r²SCAN gives amorphous Co44Fe33B23 (remark: a learned potential made the glass) a phonon entropy at room temperature of 2.92 k_B per atom and a phonon zero-point energy of 50.5 meV per atom.
PBEsol+DMFT gives HfTi$_4$S$_3$Se$_7$ (P3m1, #156) an electronic specific heat coefficient of 4.89 mJ/(mol K²).
PBEsol+DMFT gives AgNi$_2$VS$_4$ (P$\bar{4}$2m, #111) (biaxially strained by -1% in the (001) plane) an electronic specific heat coefficient of 65.256 mJ/(mol K²).
r²SCAN gives Sr$_2$Ag$_5$In$_4$ (Fmmm, #69) a distance to the convex hull of 71 meV per atom, an E$_{coh}$ of 2.77 eV per atom, a total DOS at the Fermi energy of 0.38 per eV per atom, a γ$_{band}$ of 9.8 mJ/(mol K²) and a ρ$_{calc}$ of 7.08 g/cc.